DFT results

[PET-OMat-S (machine-learned potential)] Li6InAuS4 (space group R-3): volume of the conventional unit cell (hexagonal axes, 36 atoms) = 684.7 Å³
[r²SCAN] HfRuGa (space group #189): volume of the unit cell = 144.7 Å³, number of atoms in the cell = 9
[MS2] GeSi5 (space group #13): conventional cell volume (12 atoms) = 245.3 Å³
[MACE-MPA-0 (machine-learned potential)] D03 Cu3Sb: unit cell volume (16 atoms) = 243.1 Å³
[PBEsol] K2CoSe2 (space group #72) (remark: not the ground state): cell volume = 547.1 Å³, number of formula units Z = 4
[r²SCAN] VMnAs (space group #216): unit cell volume (Z = 4) = 187.4 Å³
[PBEsol] RbHg2InTe4 (space group #23): unit cell volume = 591.1 Å³, number of formula units Z = 2, volume per atom = 36.95 Å³
[r²SCAN] Fe2Pd3Pt (space group Cmmm): conventional cell volume = 170.9 Å³, number of formula units Z = 2
[r²SCAN] WCoP (space group Pnma): unit-cell volume = 143.4 Å³, number of atoms in the cell = 12, volume per atom = 11.95 Å³
[PBEsol] Ca2TlIO6 (space group #146): unit cell volume (hexagonal axes) = 460.0 Å³, number of formula units Z = 3, volume per atom = 15.33 Å³
[PET-OMat-S (machine-learned potential)] Ru2Ni2Cu (space group #164): cell volume = 62.06 Å³, number of formula units Z = 1, volume per atom = 12.41 Å³
[PET-MAD-S 1.6+D3(BJ) (machine-learned potential)] Sb8Te3Se2S7 (space group #6): conventional cell volume (20 atoms) = 553.3 Å³
[SevenNet-l3i5 (machine-learned potential)] GaVO4 (space group P2/c): volume of the conventional unit cell (Z = 2) = 121.0 Å³
[r2SCAN+rVV10] C7H8O2S (space group #14): volume of the conventional unit cell = 686.2 Å³, number of atoms in the cell = 72
[GFN1-xTB (tight binding)] NiAs-type BeTe (space group #194): unit cell volume = 71.11 Å³, number of formula units Z = 2, volume per atom = 17.78 Å³
[MACE-MPA-0 (machine-learned potential)] Ti3Cu (space group #123): unit-cell volume = 63.51 Å³, number of formula units Z = 1
[r²SCAN] MgYRh2Ge2 (space group #164): volume of the unit cell (Z = 1) = 104.6 Å³
[r2SCAN+D4] NbS2Cl2 (space group C2/m): conventional cell volume = 440.4 Å³, number of formula units Z = 4, volume per atom = 22.02 Å³
[HSE06] MgLaNO (space group #26): cell volume V = 130.7 Å³, number of atoms in the cell = 8
[HSE06] MgSc2Au (space group #123): volume of the conventional unit cell (4 atoms) = 84.61 Å³
[PBE+U] Ba2SrTi3O9 (space group #8) (remark: doubtful): volume of the conventional unit cell = 388.4 Å³, number of formula units Z = 2
[r²SCAN] Y2ZrC2N (space group C2/m): volume of the unit cell = 352.0 Å³, number of formula units Z = 4, volume per atom = 14.67 Å³
[SevenNet-0 (machine-learned potential)] Sc2ZnIn (space group #225): volume of the conventional unit cell (Z = 4) = 333.9 Å³
[PET-OMAD-S (machine-learned potential)] IrNiSi4 (space group #166): unit cell volume (hexagonal axes, 18 atoms) = 255.2 Å³
[HSE06] Pd5Ag2Cu (space group #139): cell volume V = 243.9 Å³, number of atoms in the cell = 16
[r2SCANh] Cd2TaN3 (space group #36): conventional cell volume (24 atoms) = 367.0 Å³
[AM05] antiperovskite Sc3SnC: cell volume V (Z = 1) = 90.17 Å³, volume per atom = 18.03 Å³
[r²SCAN] NaCa4Ta3S12 (space group I-42d): unit-cell volume (80 atoms) = 2152 Å³
[r²SCAN] K4P2O7 (space group #15): unit-cell volume (Z = 4) = 881.9 Å³
[PBEsol] Mg2Ge (space group P4/nmm): unit-cell volume (6 atoms) = 121.5 Å³
[r²SCAN] AgCuZnSnTe4 (space group #82): cell volume (16 atoms) = 485.9 Å³
[r2SCAN+rVV10] NiAs-type BaO (space group P63/mmc): cell volume = 80.88 Å³, number of atoms in the cell = 4